DFT results

Q: What does PET-OMat-S (machine-learned potential) give for rhombohedral Ti3VC3N (space group R3m)?
A: The unit cell volume (hexagonal axes, Z = 3) is 233.7 Å³.